RuRh3Al4 in P4/mmm; MACE-MPA-0 (machine-learned potential); C44: 120.6 GPa; ν_VRH: 0.252; longitudinal wave velocity of the polycrystalline aggregate: 6.773 km s⁻¹; transverse sound velocity v_t of the polycrystalline aggregate: 3.901 km s⁻¹; Θ_D (elastic): 541.1 K
Pt5Rh in P4/mmm; PET-OMat-S (machine-learned potential); C44: 83.14 GPa; ν_VRH: 0.379; longitudinal wave velocity of the polycrystalline aggregate: 4.074 km s⁻¹; transverse sound velocity v_t of the polycrystalline aggregate: 1.799 km s⁻¹; Θ_D (elastic): 243.2 K
AlAs5BGa3 in R3m; GFN1-xTB (tight binding); C44: 27.42 GPa; ν_VRH: 0.311; Vickers hardness predicted by an empirical model: 4.626 GPa; longitudinal wave velocity of the polycrystalline aggregate: 4.803 km s⁻¹; transverse sound velocity v_t of the polycrystalline aggregate: 2.515 km s⁻¹; Θ_D (elastic): 302.1 K
CaO5Pb4 in I4/m; MACE-MPA-0 (machine-learned potential); C44: 28.38 GPa; ν_VRH: 0.307; longitudinal wave velocity of the polycrystalline aggregate: 3.078 km s⁻¹; transverse sound velocity v_t of the polycrystalline aggregate: 1.624 km s⁻¹; Θ_D (elastic): 201.9 K